Calculated properties

At the DFT-LDA level, KBiS2 (P-3m1, no. 164) shows a unit-cell volume (4 atoms) of 103.1 Å³ and a volume per atom of 25.77 Å³.
At the r2SCAN meta-GGA level, Eu2Pd6Si (R-3m, no. 166) shows a unit-cell volume (hexagonal axes) of 489.8 Å³ and a number of formula units Z of 3.
At the optB88-vdW level, Li2IrGa (F-43m, no. 216) shows a unit-cell volume (16 atoms) of 216.5 Å³.
At the r2SCAN meta-GGA level, Mn2Au3Cu (P4/mmm, no. 123) shows a unit-cell volume of 94.63 Å³, a number of formula units Z of 1 and a volume per atom of 15.77 Å³.
According to HSE06 hybrid DFT, La2PdCuGe2 (P-6m2, no. 187) has a unit-cell volume of 136.5 Å³ and a number of formula units Z of 1.
At the MACE-MPA-0 (machine-learned potential) level, hexagonal β-CuCNS shows a unit-cell volume (Z = 2) of 143.5 Å³ and a volume per atom of 17.93 Å³.
According to r2SCAN meta-GGA, Ag2Cu2TeO6 (C2/m, no. 12) (remark: not the ground state) has a unit-cell volume of 301.6 Å³ and a number of formula units Z of 2.
According to rVV10, ZrHfSe2Te2 (P2/m, no. 10) has a unit-cell volume of 173.3 Å³ and a number of formula units Z of 1.
At the r2SCAN meta-GGA level, ZnWN2 (P63/mmc, no. 194) shows a unit-cell volume (Z = 2) of 78.64 Å³ and a volume per atom of 9.830 Å³.
According to r2SCAN meta-GGA, ThCoNi4 (Amm2) has a unit-cell volume (Z = 2) of 166.0 Å³ and a volume per atom of 13.83 Å³.
At the DFT (PBE) level, Cu2HgSnS4 (I-4, no. 82) shows a unit-cell volume (16 atoms) of 351.8 Å³.
At the r2SCAN meta-GGA level, SrCu9Al4 (R-3m) shows a unit-cell volume (hexagonal axes, Z = 3) of 617.8 Å³.